DFT results

1. rhombohedral perovskite BiAlO3: r2SCAN cell volume V (hexagonal axes) 332.7 Å³, number of formula units Z 6